Calculated properties

Sn5Te4Se (I4/mmm, No. 139); r2SCAN+rVV10; plasmonic FOM (−Re ε/Im ε) at 633 nm: 0.36; solar energy absorption of an opaque layer: 32 %; VLT (10 nm film): 11 %; width of the hyperbolic region: 0.00 eV; mean interband ε″ (800–2500 nm): 42